First-principles data

When monoclinic MgZn3O4 [Pm, No. 6] is calculated with DFT-r2SCAN (remark: without LO-TO splitting), the top optical phonon is 556 cm-1.
We ran r2SCAN+rVV10 on trigonal Rb3Ag2PdBr9 [P-3m1, No. 164] and found that its field gradient Vzz (Ag) is 0.55 ×10²¹ V/m² and its field gradient's asymmetry (Ag) is 0.00.
When La2NiP2 [P63/mmc] is calculated with DFT-r2SCAN, the permittivity at 633 nm (ε1) is 9.7 and the permittivity at 633 nm (ε2) is 16.
We ran DFT-r2SCAN on rhombohedral Cu3Ni3Te8 [R-3m, No. 166] and found that its electrons per atom (filled shells, Cu 3d) is 9.7, its band centre from the Fermi level (filled shells, Cu 3d) is -3.21 eV, its electrons per atom (filled shells, Ni 3d) is 8.8, its band centre from the Fermi level (filled shells, Ni 3d) is -2.57 eV, its electrons per atom (filled shells, Te 5s) is 1.9 and its band centre from the Fermi level (filled shells, Te 5s) is -11.79 eV.
When trigonal Mg4HgSe5(11-20) surface [P3m1, No. 156] is calculated with the study of adsorption in HSE06+D4 (starting from r2SCAN+rVV10's structures), the adsorption energy of CO by HSE06+D4 is -0.55 eV.
When NaEu(SO4)2 [P21/m] is calculated with DFT-r2SCAN, the electrons per atom (filled shells, O 2p) is 4.8 and the band centre from the valence band top (filled shells, O 2p) is -2.86 eV.
When hexagonal TaIrGa [P-6m2, No. 187] is calculated with DFT-r2SCAN, the shear modulus is 111 GPa, the Young's modulus is 290 GPa, the Poisson ratio is 0.30, the density is 16 g/cm³, the hydrostatic bulk modulus is 244 GPa and the universal anisotropy index is 0.67.
We ran DFT-r2SCAN on Mn5Ga2Si [I4/mmm] and found that its plasma frequency is 4.25 eV, its rms Fermi velocity is 4.49 ×10⁵ m/s, its resistivity times mean free path is 13.0 ×10⁻¹⁶ Ω m², its lowest plasma frequency is 3.92 eV, its highest plasma frequency is 4.84 eV and its resistivity times mean free path along best axis is 11.3 ×10⁻¹⁶ Ω m².
We ran DFT-r2SCAN on a neutral Bi vacancy in Ba2Bi2O7 [Imma] (site 4b at 0 0 0.5, Bi-rich) and found that its defect formation energy is 7.09 eV.
When CrNb4C2S4 [P2/m] is calculated with DFT-r2SCAN, the net moment is 0.00 μB/atom.
We ran r2SCAN with spin–orbit coupling on p-type transport in tetragonal aurous iodide [P42/ncm, No. 138] and found that its Seebeck coefficient at 600 K (doping 1e+18 per cm³) is 509 μV/K, its Seebeck coefficient at 600 K (doping 1e+19 per cm³) is 314 μV/K, its Seebeck coefficient at 600 K (doping 1e+20 per cm³) is 148 μV/K and its Seebeck coefficient at 600 K (doping 1e+21 per cm³) is 91 μV/K.
When orthorhombic HfMoGe [Pnma, No. 62] (+0.5% strain applied along the [010] axis) is calculated with DFT-r2SCAN, the density of states within about 0.4 eV of the Fermi level is 0.415 states/eV per atom, the energy relative to the unstrained cell is 0.190 meV/atom and the uniaxial stress, positive in tension is 0.744 GPa.